Simulation summary

crystal  space group  method  E_form [eV/atom]
CdZn2Te3  Cc  r²SCAN+rVV10  -0.52